DFT-PBEsol run on Sn2CN4 (Aea2, No. 41) finished: conventional cell volume = 532.5 Å³, number of atoms in the cell = 28
PET-OMat-S (machine-learned potential) run on PtPd3Ge2Si2 (P4mm, No. 99) finished: volume of the unit cell (Z = 1) = 123.0 Å³
DFT (LDA) run on Ga3AlSb4 (Amm2, No. 38) finished: conventional cell volume = 448.7 Å³, number of atoms in the cell = 16
TM run on PdPtSi2 (Pmc21, No. 26) finished: unit-cell volume = 117.0 Å³, number of atoms in the cell = 8
MACE-MPA-0 (machine-learned potential) run on Sc2PdCuAl4 (Amm2, No. 38) finished: cell volume (16 atoms) = 271.5 Å³, volume per atom = 16.97 Å³
r2SCAN+rVV10 run on Co2GaAl (Fm-3m, No. 225) finished: volume of the unit cell (16 atoms) = 182.7 Å³
DFT-r2SCAN run on alpha-AgVO3 finished: cell volume V (Z = 8) = 577.2 Å³
DFT (LDA) run on LiCaN (P42/mmc, No. 131) finished: unit-cell volume = 87.95 Å³, number of formula units Z = 2
DFT-r2SCAN run on Mg2NF (I41/amd) finished: cell volume V = 175.0 Å³, number of formula units Z = 4
DFT-PBEsol run on LiNbO3 (P4mm, No. 99) finished: cell volume = 61.91 Å³, number of formula units Z = 1
rev-vdW-DF2 run on PbSb2B6N6Te (P3, No. 143) finished: cell volume = 262.7 Å³, number of formula units Z = 1, volume per atom = 16.42 Å³
DFT-PBEsol run on Ti5NiBPb2 (Amm2) finished: conventional cell volume (18 atoms) = 293.9 Å³
DFT-HSE06 run on TiGeSiO6 (Ima2, No. 46) finished: unit-cell volume = 547.9 Å³, number of atoms in the cell = 36, volume per atom = 15.22 Å³
DFT-PBEsol run on Li2TaNbO6 (R3, No. 146) finished: unit cell volume (hexagonal axes) = 316.4 Å³, number of atoms in the cell = 30
DFT-HSE06 run on Nd3SrN (Pm-3m) (remark: doubtful: the cells may be in different spin or electronic states, so their differences needn't come from the stated change) finished: cell volume V (5 atoms) = 143.0 Å³
B3LYP run on rocksalt MgO finished: cell volume V = 75.36 Å³, number of atoms in the cell = 8